Calculated properties

Task: estimate the r2SCAN result for Sn$_{6}$V$_{6}$Gd [P6/mmm, #191].
Answer: gadolinium electric field gradient (V$_{zz}$) 2.57 ×10²¹ V/m², electric field gradient asymmetry η at the gadolinium nucleus 0.12, modulus of the gadolinium nuclear quadrupole coupling e²Qq/h 79.0 MHz, Gd NQR frequency ν$_{NQR}$ (highest line) 39.6 MHz, vanadium electric field gradient (V$_{zz}$) -3.86 ×10²¹ V/m² and electric field gradient asymmetry η at the vanadium nucleus 0.69

Task: estimate the r2SCAN result for LaZnGa3 [I4mm].
Answer: lanthanum electric field gradient (V$_{zz}$) 4.55 ×10²¹ V/m², electric field gradient asymmetry η at the lanthanum nucleus 0.00, modulus of the lanthanum nuclear quadrupole coupling e²Qq/h 22.7 MHz, La NQR frequency ν$_{NQR}$ (highest line) 4.86 MHz, zinc electric field gradient (V$_{zz}$) -0.37 ×10²¹ V/m² and electric field gradient asymmetry η at the zinc nucleus 0.00

Q: What does r2SCAN give for Ga$_{4}$InCa [P6/mmm, #191]?
A: The calcium electric field gradient (V$_{zz}$) is -0.18 ×10²¹ V/m², the electric field gradient asymmetry η at the calcium nucleus is 0.16, the modulus of the calcium nuclear quadrupole coupling e²Qq/h is 0.182 MHz, the Ca NQR frequency ν$_{NQR}$ (highest line) is 0.039 MHz, the indium electric field gradient (V$_{zz}$) is -1.61 ×10²¹ V/m² and the electric field gradient asymmetry η at the indium nucleus is 0.08.

Q: What does r2SCAN+rVV10 give for indium sesquiselenide [P$\bar{3}$m1, #164]?
A: The indium electric field gradient (V$_{zz}$) is 7.71 ×10²¹ V/m², the electric field gradient asymmetry η at the indium nucleus is 0.00, the modulus of the indium nuclear quadrupole coupling e²Qq/h is 144 MHz and the In NQR frequency ν$_{NQR}$ (highest line) is 24.0 MHz.

Q: What does r2SCAN+U give for VMgSrF$_{6}$ [P$\bar{3}$1c, #163]?
A: The strontium electric field gradient (V$_{zz}$) is -2.60 ×10²¹ V/m², the electric field gradient asymmetry η at the strontium nucleus is 0.00, the modulus of the strontium nuclear quadrupole coupling e²Qq/h is 19.2 MHz, the Sr NQR frequency ν$_{NQR}$ (highest line) is 3.20 MHz, the magnesium electric field gradient (V$_{zz}$) is 0.30 ×10²¹ V/m² and the electric field gradient asymmetry η at the magnesium nucleus is 0.00.

Q: What does r2SCAN give for Mo$_{2}$PbCaO$_{8}$ [P$\bar{3}$m1, #164]?
A: The calcium electric field gradient (V$_{zz}$) is -2.83 ×10²¹ V/m², the electric field gradient asymmetry η at the calcium nucleus is 0.00, the modulus of the calcium nuclear quadrupole coupling e²Qq/h is 2.80 MHz, the Ca NQR frequency ν$_{NQR}$ (highest line) is 0.599 MHz, the lead electric field gradient (V$_{zz}$) is -23.4 ×10²¹ V/m² and the electric field gradient asymmetry η at the lead nucleus is 0.00.

Task: estimate the r2SCAN result for SrBa$_{3}$N$_{2}$F$_{2}$ [Cm, #8].
Answer: strontium electric field gradient (V$_{zz}$) 3.76 ×10²¹ V/m², electric field gradient asymmetry η at the strontium nucleus 0.31, modulus of the strontium nuclear quadrupole coupling e²Qq/h 27.7 MHz and Sr NQR frequency ν$_{NQR}$ (highest line) 4.59 MHz

Task: estimate the r2SCAN+rVV10 result for MoTa$_{4}$Se$_{10}$ [Cm, #8].
Answer: molybdenum electric field gradient (V$_{zz}$) 7.05 ×10²¹ V/m², electric field gradient asymmetry η at the molybdenum nucleus 0.63, modulus of the molybdenum nuclear quadrupole coupling e²Qq/h 3.75 MHz and Mo NQR frequency ν$_{NQR}$ (highest line) 1.05 MHz

Task: estimate the r2SCAN result for Pd$_{3}$Hf$_{2}$Ca [P4/mmm, #123].
Answer: calcium electric field gradient (V$_{zz}$) -3.24 ×10²¹ V/m², electric field gradient asymmetry η at the calcium nucleus 0.00, modulus of the calcium nuclear quadrupole coupling e²Qq/h 3.20 MHz, Ca NQR frequency ν$_{NQR}$ (highest line) 0.685 MHz, hafnium electric field gradient (V$_{zz}$) 6.28 ×10²¹ V/m² and electric field gradient asymmetry η at the hafnium nucleus 0.00

Task: estimate the r2SCAN+U+rVV10 result for CuRb$_{2}$Cl$_{3}$F [Amm2, #38].
Answer: rubidium electric field gradient (V$_{zz}$) 2.52 ×10²¹ V/m², electric field gradient asymmetry η at the rubidium nucleus 0.05, modulus of the rubidium nuclear quadrupole coupling e²Qq/h 8.13 MHz, Rb NQR frequency ν$_{NQR}$ (highest line) 4.07 MHz, copper electric field gradient (V$_{zz}$) -7.53 ×10²¹ V/m² and electric field gradient asymmetry η at the copper nucleus 0.31

Q: What does r2SCAN give for Sn$_{2}$Pd$_{3}$S$_{2}$ [I2$_{1}$3, #199]?
A: The tin electric field gradient (V$_{zz}$) is 17.6 ×10²¹ V/m², the electric field gradient asymmetry η at the tin nucleus is 0.00, the sulfur electric field gradient (V$_{zz}$) is -0.47 ×10²¹ V/m², the electric field gradient asymmetry η at the sulfur nucleus is 0.00, the modulus of the sulfur nuclear quadrupole coupling e²Qq/h is 0.796 MHz and the S NQR frequency ν$_{NQR}$ (highest line) is 0.398 MHz.

Task: estimate the r2SCAN result for Cm2SCl4 [C2/c].
Answer: sulfur electric field gradient (V$_{zz}$) 1.75 ×10²¹ V/m², electric field gradient asymmetry η at the sulfur nucleus 0.26, modulus of the sulfur nuclear quadrupole coupling e²Qq/h 2.93 MHz and S NQR frequency ν$_{NQR}$ (highest line) 1.48 MHz

Task: estimate the r2SCAN result for Sr$_{2}$KAtO$_{6}$ [R$\bar{3}$, #148].
Answer: potassium electric field gradient (V$_{zz}$) 1.78 ×10²¹ V/m², electric field gradient asymmetry η at the potassium nucleus 0.00, modulus of the potassium nuclear quadrupole coupling e²Qq/h 2.60 MHz, K NQR frequency ν$_{NQR}$ (highest line) 1.30 MHz, strontium electric field gradient (V$_{zz}$) 7.01 ×10²¹ V/m² and electric field gradient asymmetry η at the strontium nucleus 0.00

Task: estimate the r2SCAN+rVV10 result for AgMg2GeSe4 [I-42m, #121].
Answer: silver electric field gradient (V$_{zz}$) 2.76 ×10²¹ V/m², electric field gradient asymmetry η at the silver nucleus 0.00, magnesium electric field gradient (V$_{zz}$) 0.34 ×10²¹ V/m², electric field gradient asymmetry η at the magnesium nucleus 0.00, modulus of the magnesium nuclear quadrupole coupling e²Qq/h 1.62 MHz and Mg NQR frequency ν$_{NQR}$ (highest line) 0.487 MHz

Task: estimate the r2SCAN result for PdAgAuAl [P4mm].
Answer: palladium electric field gradient (V$_{zz}$) 2.31 ×10²¹ V/m², electric field gradient asymmetry η at the palladium nucleus 0.00, modulus of the palladium nuclear quadrupole coupling e²Qq/h 36.9 MHz, Pd NQR frequency ν$_{NQR}$ (highest line) 11.1 MHz, silver electric field gradient (V$_{zz}$) -1.83 ×10²¹ V/m² and electric field gradient asymmetry η at the silver nucleus 0.00

Task: estimate the r2SCAN result for AlW$_{2}$Si [P4mm, #99].
Answer: aluminum electric field gradient (V$_{zz}$) -2.32 ×10²¹ V/m², electric field gradient asymmetry η at the aluminum nucleus 0.00, modulus of the aluminum nuclear quadrupole coupling e²Qq/h 8.22 MHz, Al NQR frequency ν$_{NQR}$ (highest line) 2.47 MHz, silicon electric field gradient (V$_{zz}$) -1.71 ×10²¹ V/m² and electric field gradient asymmetry η at the silicon nucleus 0.00

Task: estimate the r2SCAN result for Al$_{4}$NiZr [Cmcm, #63].
Answer: zirconium electric field gradient (V$_{zz}$) 5.59 ×10²¹ V/m², electric field gradient asymmetry η at the zirconium nucleus 0.50, modulus of the zirconium nuclear quadrupole coupling e²Qq/h 23.8 MHz, Zr NQR frequency ν$_{NQR}$ (highest line) 6.84 MHz, nickel electric field gradient (V$_{zz}$) 2.60 ×10²¹ V/m² and electric field gradient asymmetry η at the nickel nucleus 0.92

Q: What does r2SCAN give for KTlIrF6 [P-31c]?
A: The fluorine electric field gradient (V$_{zz}$) is 17.6 ×10²¹ V/m² and the electric field gradient asymmetry η at the fluorine nucleus is 0.05.

Q: What does r2SCAN give for In$_{3}$Ir$_{2}$MgCa$_{2}$ [Cm, #8]?
A: The magnesium electric field gradient (V$_{zz}$) is 1.59 ×10²¹ V/m², the electric field gradient asymmetry η at the magnesium nucleus is 0.44, the modulus of the magnesium nuclear quadrupole coupling e²Qq/h is 7.65 MHz and the Mg NQR frequency ν$_{NQR}$ (highest line) is 2.22 MHz.

Q: What does r2SCAN+U give for PuCuTlBr$_{5}$ [C2/c, #15]?
A: The thallium electric field gradient (V$_{zz}$) is 14.6 ×10²¹ V/m², the electric field gradient asymmetry η at the thallium nucleus is 0.20, the copper electric field gradient (V$_{zz}$) is -0.58 ×10²¹ V/m², the electric field gradient asymmetry η at the copper nucleus is 0.44, the modulus of the copper nuclear quadrupole coupling e²Qq/h is 3.10 MHz and the Cu NQR frequency ν$_{NQR}$ (highest line) is 1.60 MHz.

Q: What does r2SCAN+rVV10 give for Nd(NO$_{3}$)(SO$_{4}$)·3H$_{2}$O [P2$_{1}$/m, #11]?
A: The nitrogen electric field gradient (V$_{zz}$) is -0.57 ×10²¹ V/m², the electric field gradient asymmetry η at the nitrogen nucleus is 0.32, the modulus of the nitrogen nuclear quadrupole coupling e²Qq/h is 0.280 MHz, the N NQR frequency ν$_{NQR}$ (highest line) is 0.233 MHz, the sulfur electric field gradient (V$_{zz}$) is 0.70 ×10²¹ V/m² and the electric field gradient asymmetry η at the sulfur nucleus is 0.27.

Q: What does r2SCAN give for ZnAg$_{3}$Na$_{3}$Cl$_{8}$ [R$\bar{3}$m, #166]?
A: The zinc electric field gradient (V$_{zz}$) is 0.137 ×10²¹ V/m², the electric field gradient asymmetry η at the zinc nucleus is 0.02, the modulus of the zinc nuclear quadrupole coupling e²Qq/h is 0.405 MHz and the Zn NQR frequency ν$_{NQR}$ (highest line) is 0.121 MHz.

Task: estimate the r2SCAN result for GaCo$_{3}$La$_{2}$ [Fmmm, #69].
Answer: gallium electric field gradient (V$_{zz}$) 7.09 ×10²¹ V/m², electric field gradient asymmetry η at the gallium nucleus 0.12, modulus of the gallium nuclear quadrupole coupling e²Qq/h 29.3 MHz and Ga NQR frequency ν$_{NQR}$ (highest line) 14.7 MHz

Task: estimate the r2SCAN result for Al$_{4}$MoW$_{2}$Ge$_{2}$ [C2, #5].
Answer: tungsten electric field gradient (V$_{zz}$) -11.5 ×10²¹ V/m², electric field gradient asymmetry η at the tungsten nucleus 0.41, molybdenum electric field gradient (V$_{zz}$) -7.63 ×10²¹ V/m², electric field gradient asymmetry η at the molybdenum nucleus 0.48, modulus of the molybdenum nuclear quadrupole coupling e²Qq/h 4.06 MHz and Mo NQR frequency ν$_{NQR}$ (highest line) 1.17 MHz